First-principles data

Sr2Au3Sn in Imm2, orthorhombic was studied in r²SCAN, where its volume per atom equals 27.8 Å³ per atom.